DFT results

[DFT-r2SCAN] orthorhombic AlLiK2P2 (Ibam): vibrational contribution to the entropy at 50 K = 13.2 J/(mol K), vibrational contribution to the entropy at 100 K = 49.8 J/(mol K), vibrational contribution to the entropy at 200 K = 118.8 J/(mol K), vibrational contribution to the entropy at 298 K = 169.8 J/(mol K), vibrational contribution to the entropy at 600 K = 268.2 J/(mol K), vibrational contribution to the entropy at 1000 K = 343.2 J/(mol K)